DFT (r2SCAN) run on Ca₃InP₃ in Pnma, neutral In-site vacancy (remark: unsure) finished: change of the net moment by a vacancy = 0.00 μB
hybrid DFT (HSE06) run on ordered PbZr₀.₇₅Ti₀.₂₅O₃ in I4mm, neutral O-site vacancy finished: change of the net moment by a vacancy = 0.00 μB
DFT (r2SCAN) run on Ca₂WTeO₈ in Pnc2, neutral O-site vacancy finished: change of the net moment by a vacancy = 0.00 μB
DFT (r2SCAN) run on Ca₂SnTe₃ in I4/mmm, neutral Ca-site vacancy finished: change of the net moment by a vacancy = 0.00 μB